Calculated properties

DD-r2SCANH with spin-orbit coupling run on LiCuS (F-43m, #216) finished: offset of the lowest direct gap above the band gap computed with DD-r²SCANH = 0.00 eV
r2SCAN meta-GGA run on VAs (I41md) finished: net spin moment = 0.00 μ_B/atom
r2SCAN with HSE06 band edges run on Y4C7 (P2_1/c, #14), B_C, 2a site (0, 0, 0), most favorable growth conditions for the defect finished: formation energy for E_F in the middle of the band gap = 1.10 eV
r2SCAN meta-GGA run on Sc2Hf6Zr (C2/m, #12) finished: worst-axis ρ_0λ = 24.4 ×10⁻¹⁶ Ω m²
derived from HSE06, and from the study of self-trapping (r2SCAN+rVV10, with the carrier's self-interaction removed), with any spin-orbit correction run on (NH3OH)2C4O4N10·H2O (P-1) finished: calculated band gap (including any spin-orbit correction) minus the self-trapped hole level depth = 0.95 eV
r2SCAN+rVV10 run on CmIBr2 (C2/m, #12) finished: minimum Cm–Br interatomic distance = 2.86 Å, minimum Cm–I interatomic distance = 3.08 Å
r2SCAN meta-GGA run on Ca2YAg2 (P4/mbm, #127) finished: real part of the relative permittivity at 633 nm = -10, ε_2 at 633 nm = 12
r2SCAN+U run on NiMnSbO6 (P-31c, #163) finished: mean Bader atomic volume of nickel = 8.9 Å³, mean Bader atomic volume of manganese = 6.5 Å³, mean Bader atomic volume of antimony = 8.9 Å³, mean Bader atomic volume of oxygen = 11.6 Å³
r2SCAN with spin–orbit coupling run on ordered Mg0.5Hg0.5Se (Cm, #8), conduction-band electrons finished: S at carrier concentration 1e+18 cm⁻³ and T = 300 K = -238 uV/K, S at carrier concentration 1e+19 cm⁻³ and T = 300 K = -86 uV/K, S at carrier concentration 1e+20 cm⁻³ and T = 300 K = -25 uV/K
r2SCAN+rVV10 with dielectric-dependent hybrid r2SCAN band edges run on I-42d AgInS2(101) on I-42d ZnGeAs2(101), fit 2 (remark: this method missed its lab check) finished: valence band step from ZnGeAs2 to AgInS2 = -0.65 eV
r2SCAN meta-GGA run on stibnite antimony trisulfide (Pnma, #62), S 2p XPS peak, reference: 2H-TaS2, in space group 194 finished: E_B referred to the valence-band maximum (VBM) = 160.73 eV, ΔBE = -0.08 eV, initial-state BE shift = -0.09 eV, final-state contribution to the CLS = 0.01 eV
r2SCAN+rVV10 run on melt-quenched amorphous HfO2-SiO2-BaO-Al2O3 (14.4 mol% SiO2, 13.4 mol% BaO and 3.1 mol% Al2O3, balance HfO2) (remark: a learned potential made the glass) finished: ρ = 7.40 g/cm³